Within r2SCAN, the (11-28) surface of KF (P63/mmc) is found to have a surface formation energy of 0.4 J/m2.